First-principles data

Crystal; Space group; measured; Method; Remark; Result
SmIrIn; P-62m; -; r2SCAN meta-GGA; -; "ρ_calc 11.56 g/cm3; decomposition energy (negative if stable) -8 meV/atom; density of states at the Fermi level 0.70 per eV per atom"
glassy Se0.624Ge0.22Te0.156; -; -; a learned potential; -; "volumetric mass density 4.251 g/cm3; total atom concentration 30.061 atoms/nm³; average coordination number 2.452"
IrPtNi2Al4; No. 166; -; r2SCAN meta-GGA; -; "ρ_calc 9.794 g/cm3; average nearest-neighbor distance 2.525 Å; lattice parameter a 4.181 Å; lattice constant c 20.59 Å; average Pt-site bond length (8 nearest neighbors) 2.573 Å"
CaC2; P42/mnm; CaC2 (I4/mmm): density 2.22 g/cm³ (specific gravity); r2SCAN meta-GGA; -; "ρ_calc 2.06 g/cm3; decomposition energy (negative if stable) 139 meV/atom; cohesive energy (E_coh) 5.86 eV/atom"
Zr14NbAg2Hg2Sn; No. 84; -; r2SCAN+rVV10; -; "ρ_calc 8.26 g/cm3; decomposition energy (negative if stable) 40 meV/atom; cohesive energy (E_coh) 5.26 eV/atom; density of states at the Fermi level 0.60 per eV per atom"
CaCuSF; No. 129; -; r2SCAN+rVV10; -; "ρ_calc 4.34 g/cm3; decomposition energy (negative if stable) -5 meV/atom; cohesive energy (E_coh) 4.90 eV/atom"
glassy Se0.62S0.3Ga0.08; -; -; r2SCAN+rVV10; a learned potential made the glass; density d 3.69 g/cm3
HSe; No. 2; -; DFT (PBEsol); -; "ρ_calc 3.773 g/cm3; average nearest-neighbor distance 1.494 Å; lattice parameter a 3.930 Å; lattice parameter b 3.975 Å; lattice constant c 5.071 Å; average H-site bond length (5 nearest neighbors) 2.593 Å"
Hg3ZnSe2Te2; No. 38; -; r2SCAN meta-GGA; -; "ρ_calc 7.319 g/cm3; average nearest-neighbor distance 2.642 Å; lattice parameter a 4.406 Å; lattice parameter b 8.898 Å; lattice constant c 12.51 Å; average Hg-site bond length (4 nearest neighbors) 2.749 Å"
melt-quenched amorphous Fe0.79B0.15C0.06; -; -; r2SCAN meta-GGA; a learned potential made the glass; "volumetric mass density 7.357 g/cm3; average coordination number 12.04; avg. bond length 2.464 Å; formation energy 0.075 eV/atom"
glassy La0.56Nb0.44Ox; -; -; r2SCAN+rVV10; a learned potential made the glass; "volumetric mass density 5.653 g/cm3; Young modulus 78.933 GPa; average number of nearest neighbors per cation 6.667; avg. bond length 2.306 Å; formation energy -3.408 eV/atom"
BaCa3BiTe2Br; Immm; -; HSE06 hybrid DFT; -; "ρ_calc 4.663 g/cm3; average nearest-neighbor distance 3.171 Å; lattice parameter a 6.424 Å; lattice parameter b 6.665 Å; lattice constant c 13.34 Å; mean interatomic distance between barium and its 6 nearest neighbouring atoms 3.340 Å"
PtZn4; No. 198; -; r2SCAN meta-GGA; -; "ρ_calc 10.49 g/cm3; decomposition energy (negative if stable) 42 meV/atom; cohesive energy (E_coh) 2.63 eV/atom; density of states at the Fermi level 0.22 per eV per atom"
Zr2O3Te; Pca21; -; r2SCAN+rVV10; -; "ρ_calc 6.33 g/cm3; cohesive energy (E_coh) 6.92 eV/atom"
Ca3Ga4Pb2; C2/m; -; DFT (PBEsol); -; "ρ_calc 6.213 g/cm3; average nearest-neighbor distance 2.806 Å; lattice parameter a 11.56 Å; lattice parameter b 4.564 Å; lattice constant c 8.760 Å; conventional unit-cell parameter β 109.8 degrees"
TaMoB; No. 69; -; r2SCAN meta-GGA; -; "ρ_calc 12.40 g/cm3; decomposition energy (negative if stable) 177 meV/atom; cohesive energy (E_coh) 7.06 eV/atom; density of states at the Fermi level 0.25 per eV per atom"
Sr4CdSi7; No. 146; -; r2SCAN meta-GGA; -; "ρ_calc 3.75 g/cm3; decomposition energy (negative if stable) 43 meV/atom; cohesive energy (E_coh) 3.80 eV/atom; density of states at the Fermi level 0.04 per eV per atom"
Au5InF8; No. 12; -; HSE06 hybrid DFT; -; "ρ_calc 7.375 g/cm3; lattice parameter a 10.49 Å; lattice parameter b 6.956 Å; lattice constant c 7.848 Å; conventional unit-cell parameter β 100.3 degrees; average Au-site bond length (6 nearest neighbors) 2.806 Å"
amorphous Ge46As18Se36; -; -; r2SCAN+rVV10; a learned potential made the glass; "volumetric mass density 4.780 g/cm3; Young modulus 34.414 GPa; average coordination number 3.097; avg. bond length 2.460 Å; formation energy -0.044 eV/atom"
MnAlSi2; Cmcm; -; r2SCAN meta-GGA; -; "ρ_calc 3.76 g/cm3; decomposition energy (negative if stable) 208 meV/atom; cohesive energy (E_coh) 4.07 eV/atom; density of states at the Fermi level 0.39 per eV per atom"
BiCuS; No. 62; -; r2SCAN+rVV10; -; "ρ_calc 7.21 g/cm3; decomposition energy (negative if stable) 94 meV/atom; cohesive energy (E_coh) 3.41 eV/atom; density of states at the Fermi level 0.04 per eV per atom"
amorphous Si65P15Ca10Y10 oxide; -; -; r2SCAN+rVV10; a learned potential made the glass; density d 2.64 g/cm3
glassy Si0.38Al0.05Te0.57Ox; -; -; r2SCAN+rVV10; a learned potential made the glass; "volumetric mass density 4.371 g/cm3; Young modulus 52.758 GPa; average number of nearest neighbors per cation 4.035; avg. bond length 1.818 Å; formation energy -1.875 eV/atom"
MoSe4; P-1; -; r2SCAN+rVV10; -; "ρ_calc 5.62 g/cm3; decomposition energy (negative if stable) 28 meV/atom; cohesive energy (E_coh) 3.79 eV/atom"
BaSr3Bi2O; No. 107; -; r2SCAN+rVV10; -; "ρ_calc 6.07 g/cm3; decomposition energy (negative if stable) -2 meV/atom; cohesive energy (E_coh) 4.05 eV/atom"
hexagonal SrNiO3; No. 194; -; r2SCAN meta-GGA; -; "ρ_calc 5.44 g/cm3; decomposition energy (negative if stable) 17 meV/atom; cohesive energy (E_coh) 4.93 eV/atom"
BiCuCr2O8; No. 119; -; r2SCAN+U; -; ρ_calc 5.38 g/cm3
Nb2Ru6B; Fm-3m; -; r2SCAN+rVV10; -; "ρ_calc 10.89 g/cm3; decomposition energy (negative if stable) 9 meV/atom; cohesive energy (E_coh) 6.99 eV/atom; density of states at the Fermi level 0.66 per eV per atom"
MgNiO3; R-3; -; r2SCAN meta-GGA; -; "ρ_calc 4.69 g/cm3; decomposition energy (negative if stable) 16 meV/atom; cohesive energy (E_coh) 4.72 eV/atom"
La2O; R-3m; -; r2SCAN meta-GGA; -; "ρ_calc 6.28 g/cm3; decomposition energy (negative if stable) 156 meV/atom; cohesive energy (E_coh) 5.46 eV/atom"
Ge2TeCl3; No. 156; -; r2SCAN+rVV10; -; "ρ_calc 3.99 g/cm3; decomposition energy (negative if stable) 159 meV/atom; cohesive energy (E_coh) 3.01 eV/atom; density of states at the Fermi level 0.28 per eV per atom"
CdHg4Zn3Se8; No. 160; -; r2SCAN meta-GGA; -; "ρ_calc 6.750 g/cm3; average nearest-neighbor distance 2.554 Å; lattice parameter a 4.214 Å; lattice constant c 83.64 Å; average Se-site bond length (4 nearest neighbors) 2.595 Å"